{"compound": "orthorhombic TiV₆W", "space_group": "#38", "method": "r2SCAN", "ΔE_hull [meV atom⁻¹]": 35, "atomization energy per atom [eV atom⁻¹]": 5.08, "electronic density of states at the Fermi level N(EF) [per eV per atom]": 1.21, "Sommerfeld parameter γ from the bare DOS at EF [mJ/(mol K²)]": 22.88, "mass per unit volume [g/cm^3]": 7.80, "SOC-corrected formation energy [eV atom⁻¹]": 0.007}